crystal  space group  system  method  remark  result
(10-2)-oriented Cs2Cr(SO4)2·6H2O surface  P2_1/c  top layer H, then O, half a layer of H, half a layer of H, H and O, from the bulk band edges  r2SCAN+U  -  surface electron affinity 1.16 eV
(001)-oriented Ba3O6Y2 surface  I4/mmm  top layer O, then Ba, from the bulk band edges  HSE06 hybrid DFT  -  surface electron affinity 1.00 eV
(201)-oriented olivine-type Mg2S4Si surface  -  top layer S, then half a layer of Mg, MgS and S, from the bulk band edges  HSE06 hybrid DFT  -  surface electron affinity 2.85 eV
(001)-oriented AgO6PtTe surface  C2/c  top layer half a layer of Ag, then 3 O, from the bulk band edges  r2SCAN meta-GGA  -  surface electron affinity 6.30 eV
Ti(CO3)2 (titanium(IV) carbonate)  P2_1/c  (011) face, top layer O (out of CO), then C (out of CO) and O, from the bulk band edges  r2SCAN meta-GGA  -  surface electron affinity 6.49 eV
LaTaO4 (lanthanum tantalate)  C2/c  (010) face, top layer 2 O, then La, from the bulk band edges  HSE06 hybrid DFT  -  surface electron affinity 2.21 eV
(010)-oriented FO7Ta3 surface  Cmmm  top layer O, then Ta, from the bulk band edges  r2SCAN meta-GGA  -  surface electron affinity 3.83 eV
C16H12CoN6S2  C2/c  (110) surface, ending in S over H and CH2, from the bulk band edges  r2SCAN+rVV10  -  surface electron affinity 4.19 eV
(001)-oriented AgAlP2S6 surface  C2  top layer 3 S, then P, from the bulk band edges  HSE06 hybrid DFT  -  surface electron affinity 3.59 eV
(001)-oriented tetragonal zirconium oxysulfide surface  -  top layer S, then Zr, from the bulk band edges  r2SCAN meta-GGA  -  surface electron affinity 5.64 eV
Ca2MnI6  P-31m  sheet, 1 layer  HSE06 hybrid DFT  -  surface electron affinity 2.77 eV
(20-1)-oriented CoC2O4·2H2O surface  C2/c  top layer CoC2O4, then 2 H, from the bulk band edges  HSE06 hybrid DFT  -  surface electron affinity 2.52 eV
(001)-oriented As4Cd2GeSi surface  I-4  top layer half a layer of CdGe, then 2 As, from the bulk band edges  HSE06 hybrid DFT  -  surface electron affinity 3.95 eV
(001)-oriented CdMgP4Sn2 surface  I-4  top layer half a layer of CdSn, then 2 P, from the bulk band edges  HSE06 hybrid DFT  -  surface electron affinity 3.08 eV
Tl2CO3 (thallium carbonate)  C2/m  (001) face, top layer O, then Tl, from the bulk band edges  HSE06 hybrid DFT  -  surface electron affinity 2.59 eV
(101)-oriented CrF6Na surface  Pnma  top layer F, then 2 F and Na2Cr, from the bulk band edges  r2SCAN+U  -  surface electron affinity 7.64 eV
(100)-oriented GeSi4Sn surface  I-4m2  6.0 Å slab, dangling bonds saturated with H  HSE06 hybrid DFT  -  surface electron affinity 3.18 eV
LuO4Y  -  (010) thin film, thickness: approx. 7 Å, indexing: ordered cell, substitution: La for outermost Lu  DFT-LDA  -  electron affinity 1.43 eV
(10-17)-oriented As2STe2 surface  R-3m  top layer Te, then As, from the bulk band edges  r2SCAN+rVV10  -  surface electron affinity 4.42 eV
(102)-oriented OSeZn2 surface  I-42d  top layer Zn, then Zn2O2Se2, from the bulk band edges  HSE06 hybrid DFT  -  surface electron affinity 4.49 eV
(001)-oriented Ga4Sb2SeSn surface  I-42m  top layer half a layer of Ga, then 2 Sb, from the bulk band edges  HSE06 hybrid DFT  -  surface electron affinity 3.95 eV
B6O  R-3m  (0001) surface, ending in O over 3 B, from the bulk band edges  r2SCAN meta-GGA  -  surface electron affinity 3.45 eV
(101)-oriented In2SnTe surface  I-42d  top layer half a layer of In, then Te, from the bulk band edges  HSE06 hybrid DFT  -  surface electron affinity 4.59 eV
(NH4)2PaF7 (ammonium heptafluoroprotactinate)  P2_1/c  (10-1) face, top layer F, then F, from the bulk band edges  HSE06 hybrid DFT  -  surface electron affinity 4.09 eV
TiSnPtS6  R3  sheet, 4 layers  HSE06+D3  doubtful: the cells may differ in a second way, such as a distortion that only some of them made, so their differences needn't come from the stated change  surface electron affinity 5.29 eV
(001)-oriented Al2Ba3Se6 surface  C2/c  top layer Ba, then Se, from the bulk band edges  HSE06 hybrid DFT  -  surface electron affinity 1.95 eV
(2-1-16)-oriented Ag3Te3Y surface  R-3  top layer Ag2Te2, then AgTe, from the bulk band edges  HSE06 hybrid DFT  -  surface electron affinity 3.50 eV
(110)-oriented Be3Se4Zn surface  P-43m  top layer Se, then 2 Be, from the bulk band edges  r2SCAN meta-GGA  -  surface electron affinity 2.99 eV
(001)-oriented Cs2O16S3U2 surface  P-42_1m  top layer half a layer of Cs, then Cs, from the bulk band edges  HSE06 hybrid DFT  -  surface electron affinity 2.78 eV
BaTa2O6 (barium metatantalate)  Pbam  (110) face, top layer half a layer of Ba, then O, from the bulk band edges  r2SCAN meta-GGA  -  surface electron affinity 1.20 eV
SrMgO2  Pnma  (001) surface, ending in O over SrMg, from the bulk band edges  r2SCAN meta-GGA  -  surface electron affinity 1.79 eV
(100)-oriented O6V2W surface  P4_2/mnm  film thickness 4.6 Å  HSE06 hybrid DFT  -  surface electron affinity 4.44 eV